Computed values

According to r²SCAN, tetragonal MgCdSi<sub>2</sub>Sb<sub>4</sub> (I-4) (remark: doubtful) has a mean electronic relative permittivity of 12.69 and a long-wavelength refractive index (mean over directions) of 3.562.
At the GGA-PBEsol level, monoclinic Cd<sub>3</sub>PFI<sub>2</sub> (Pm) (remark: doubtful) shows a mean electronic relative permittivity of 5.554 and a long-wavelength refractive index (mean over directions) of 2.357.
According to GGA-PBEsol, wurtzite-derived Mg2SbN3 (Cmc21) has a mean electronic relative permittivity of 5.585 and a long-wavelength refractive index (mean over directions) of 2.363.
At the r2SCAN+D3(BJ) level, MgCdZn3S5 (R3m) shows a mean electronic relative permittivity of 5.073, a long-wavelength refractive index (mean over directions) of 2.252 and a birefringence (extraordinary less ordinary index) of -0.009.
At the GGA-PBEsol level, tetragonal ordered Cd<sub>0.8</sub>Mg<sub>0.2</sub>Se (I-4m2) (remark: doubtful) shows a mean electronic relative permittivity of 7.101 and a long-wavelength refractive index (mean over directions) of 2.665.
At the GAM level, trigonal RbScGeCl₆ (P312, no. 149) shows a mean electronic relative permittivity of 3.093, a long-wavelength refractive index (mean over directions) of 1.759 and a birefringence (extraordinary less ordinary index) of -0.213.
At the r²SCAN level, trigonal AcHgO<sub>6</sub>I (P312) (biaxially strained by +2% in the (10-10) plane) shows a mean electronic relative permittivity of 3.816 and a long-wavelength refractive index (mean over directions) of 1.953.
At the r²SCAN level, cubic Rb<sub>6</sub>OTe<sub>2</sub> (Fm-3m) shows a mean electronic relative permittivity of 3.855, a long-wavelength refractive index (mean over directions) of 1.963 and a birefringence (extraordinary less ordinary index) of 0.000.
At the r²SCAN level, triclinic HgGaAlTe<sub>2</sub>SSe (P1) (remark: doubtful) shows a mean electronic relative permittivity of 7.771 and a long-wavelength refractive index (mean over directions) of 2.788.
At the SOGGA level, Ra2LaSbO6 (R-3) shows a mean electronic relative permittivity of 4.471, a long-wavelength refractive index (mean over directions) of 2.115 and a birefringence (extraordinary less ordinary index) of -0.004.
At the r²SCAN level, monoclinic Ge<sub>2</sub>BiInSe<sub>5</sub> (Cm) (remark: doubtful) shows a mean electronic relative permittivity of 17.17 and a long-wavelength refractive index (mean over directions) of 4.144.
At the HLE16 level, SrAg2S2 (P-3m1) shows a mean electronic relative permittivity of 4.773 and a long-wavelength refractive index (mean over directions) of 2.185.
At the GGA-PBEsol level, orthorhombic KTlSeS (Ima2) (uniaxial strain ε = +1.5% along [010]) (remark: doubtful) shows a mean electronic relative permittivity of 6.891 and a long-wavelength refractive index (mean over directions) of 2.625.
At the GGA-PBEsol level, rhombohedral Pb<sub>7</sub>Se<sub>6</sub>Te (R3m) (remark: doubtful) shows a mean electronic relative permittivity of 8.430 and a long-wavelength refractive index (mean over directions) of 2.904.
According to GGA-PBEsol, CsRbMg2As2 (P4mm) (remark: doubtful) has a mean electronic relative permittivity of 7.266, a mean lattice thermal conductivity at 300 K of 2.310 W/(m K), a lattice thermal conductivity across the c axis at 300 K of 3.108 W/(m K), a lattice thermal conductivity along the c axis at 300 K of 0.716 W/(m K), a mean lattice thermal conductivity at 300 K with a single isotope of each element of 2.347 W/(m K) and a long-wavelength refractive index (mean over directions) of 2.696.
According to GGA-PBEsol, rhombohedral Ag<sub>2</sub>MgHgF<sub>6</sub> (R-3) (remark: doubtful) has a mean electronic relative permittivity of 3.434 and a long-wavelength refractive index (mean over directions) of 1.853.
At the LDA level, BeMgZn2S4 (P-42m) shows a mean electronic relative permittivity of 5.489, a long-wavelength refractive index (mean over directions) of 2.343 and a birefringence (extraordinary less ordinary index) of -0.001.
At the r²SCAN level, NaCuC2 (P4/mmm) (remark: doubtful) shows a mean electronic relative permittivity of 4.547 and a long-wavelength refractive index (mean over directions) of 2.132.